Task: estimate the r2SCAN meta-GGA result for BaRhPdSn2 in I-4m2.
Answer: Pd–Sn nearest-neighbor distance 2.64 angstrom, Rh–Sn nearest-neighbor distance 2.64 angstrom and Ba–Rh nearest-neighbor distance 3.69 angstrom

Task: estimate the r²SCAN+U result for NiAg<sub>2</sub>NaF<sub>6</sub> in P2<sub>1</sub>/c.
Answer: Ni–F nearest-neighbor distance 1.99 angstrom, Na–F nearest-neighbor distance 2.21 angstrom and Ag–F nearest-neighbor distance 2.24 angstrom

Task: estimate the r²SCAN+rVV10 result for Ac<sub>2</sub>LaRb<sub>3</sub>Se<sub>6</sub> in C2/m.
Answer: La–Se nearest-neighbor distance 3.04 angstrom, Ac–Se nearest-neighbor distance 3.11 angstrom and Rb–Se nearest-neighbor distance 3.46 angstrom

Task: estimate the r2SCAN meta-GGA result for InZnMg<sub>6</sub> in P4/mmm.
Answer: nearest-neighbour Mg–Mg distance 3.03 angstrom, Mg–Zn nearest-neighbor distance 3.03 angstrom and Mg–In nearest-neighbor distance 3.10 angstrom

Task: estimate the r²SCAN+U result for RuFeO<sub>4</sub> in I4<sub>1</sub>md.
Answer: Ru–O nearest-neighbor distance 1.91 angstrom and Fe–O nearest-neighbor distance 1.95 angstrom

Task: estimate the r2SCAN meta-GGA result for Mn<sub>2</sub>VNb in Fm-3m.
Answer: Nb–Mn nearest-neighbor distance 2.65 angstrom and V–Mn nearest-neighbor distance 2.65 angstrom

Task: estimate the r²SCAN+rVV10 result for Mg<sub>2</sub>AgGeTe<sub>4</sub> in I-42m.
Answer: Ge–Te nearest-neighbor distance 2.75 angstrom, Ag–Te nearest-neighbor distance 2.78 angstrom and Mg–Te nearest-neighbor distance 2.78 angstrom

Task: estimate the r2SCAN meta-GGA result for Sc<sub>2</sub>(SeO<sub>3</sub>)<sub>3</sub>·3H<sub>2</sub>O in R3c.
Answer: H–O nearest-neighbor distance 0.97 angstrom, Se–O nearest-neighbor distance 1.69 angstrom and Sc–O nearest-neighbor distance 2.03 angstrom

Task: estimate the r²SCAN+U result for OsCoSrO<sub>6</sub> in P312.
Answer: Co–O nearest-neighbor distance 1.88 angstrom, Os–O nearest-neighbor distance 1.88 angstrom and Sr–O nearest-neighbor distance 2.53 angstrom

Task: estimate the r2SCAN meta-GGA result for Ga<sub>3</sub>CaGe in Cm.
Answer: Ga–Ge nearest-neighbor distance 2.53 angstrom, nearest-neighbour Ga–Ga distance 2.54 angstrom and Ca–Ge nearest-neighbor distance 3.15 angstrom

Task: estimate the r2SCAN meta-GGA result for Ti2Ni2Pd2InAl in P-4m2.
Answer: Pd–Al nearest-neighbor distance 2.59 angstrom, Ti–Ni nearest-neighbor distance 2.59 angstrom, Ti–Pd nearest-neighbor distance 2.59 angstrom and Ni–In nearest-neighbor distance 2.74 angstrom

Task: estimate the r²SCAN+U result for Pb<sub>2</sub>CuP<sub>2</sub>O<sub>8</sub> in C2/m.
Answer: P–O nearest-neighbor distance 1.53 angstrom, Cu–O nearest-neighbor distance 1.93 angstrom and Pb–O nearest-neighbor distance 2.47 angstrom

Task: estimate the r²SCAN+U result for Li<sub>2</sub>Cu<sub>2</sub>O<sub>9</sub>S<sub>2</sub> in P4<sub>2</sub>/m.
Answer: S–O nearest-neighbor distance 1.46 angstrom, Li–O nearest-neighbor distance 1.90 angstrom and Cu–O nearest-neighbor distance 1.93 angstrom

Task: estimate the r2SCAN meta-GGA result for NiRuGe4 in I4/mcm.
Answer: nearest-neighbour Ge–Ge distance 2.53 angstrom, Ru–Ge nearest-neighbor distance 2.57 angstrom and Ni–Ge nearest-neighbor distance 2.59 angstrom

Task: estimate the r2SCAN meta-GGA result for Pt<sub>2</sub>PdCoLa<sub>8</sub> in P2/m.
Answer: La–Co nearest-neighbor distance 2.72 angstrom, La–Pt nearest-neighbor distance 2.88 angstrom and La–Pd nearest-neighbor distance 2.97 angstrom

Task: estimate the r2SCAN meta-GGA result for cubic Nb6VPt in Pm-3.
Answer: nearest-neighbour Nb–Nb distance 2.57 angstrom, Nb–V nearest-neighbor distance 2.89 angstrom and Nb–Pt nearest-neighbor distance 2.90 angstrom